First-principles data

At the r2SCAN level, the Mössbauer signal from 121Sb nuclei in cubic Ni1 Sb1 Zn1 [F-43m] shows an antimony isomer shift referenced to InSb of 1.34 mm/s and a Sb quadrupole interaction eQV_zz of 0.00 mm/s.
At the r²SCAN+rVV10 level, the Mössbauer signal from 121Sb nuclei in cubic cesium antimonide shows an antimony isomer shift referenced to InSb of 0.79 mm/s and a Sb quadrupole interaction eQV_zz of 0.00 mm/s.
At the r²SCAN+rVV10 level, the 121Sb Mössbauer spectrum of K3SbS4 [I-43m] shows an antimony isomer shift referenced to InSb of 2.75 mm/s and a Sb quadrupole interaction eQV_zz of 0.00 mm/s.
At the r2SCAN level, the Mössbauer signal from 121Sb nuclei in tetragonal ordered LaIr2Sb0.5As1.5 [P-4m2] shows an antimony isomer shift referenced to InSb of 1.56 mm/s, a Sb quadrupole interaction eQV_zz of 5.62 mm/s, a main component Vzz of the EFG tensor at Sb of -12.8 ×10²¹ V/m² and an asymmetry parameter of the electric field gradient at Sb of 0.00.
According to r2SCAN, the 121Sb Mössbauer spectrum of BaPd2SnSb [P4/nmm] has an antimony isomer shift referenced to InSb of -0.57 mm/s, a Sb quadrupole interaction eQV_zz of 10.66 mm/s, a main component Vzz of the EFG tensor at Sb of -24.3 ×10²¹ V/m² and an asymmetry parameter of the electric field gradient at Sb of 0.00.
According to r2SCAN, the 121Sb Mössbauer spectrum of YbCuSb [P63/mmc] has an antimony isomer shift referenced to InSb of 2.28 mm/s, a Sb quadrupole interaction eQV_zz of 3.21 mm/s, a main component Vzz of the EFG tensor at Sb of -7.32 ×10²¹ V/m² and an asymmetry parameter of the electric field gradient at Sb of 0.00.
According to r2SCAN, the Mössbauer signal from 121Sb nuclei in hexagonal C2 Sb1 V4 Zn1 [P-6m2] has an antimony isomer shift referenced to InSb of 0.28 mm/s, a Sb quadrupole interaction eQV_zz of 10.50 mm/s, a main component Vzz of the EFG tensor at Sb of -23.9 ×10²¹ V/m² and an asymmetry parameter of the electric field gradient at Sb of 0.09.
At the r2SCAN level, the Mössbauer signal from 121Sb nuclei in trigonal Ba3 Ni1 O9 Sb2 [P-3m1] shows an antimony isomer shift referenced to InSb of 7.66 mm/s, a Sb quadrupole interaction eQV_zz of -2.01 mm/s, a main component Vzz of the EFG tensor at Sb of 4.59 ×10²¹ V/m² and an asymmetry parameter of the electric field gradient at Sb of 0.06.
According to r2SCAN, the 121Sb Mössbauer spectrum of Ba2TmSbO6 [Fm-3m] has an antimony isomer shift referenced to InSb of 8.43 mm/s and a Sb quadrupole interaction eQV_zz of 0.00 mm/s.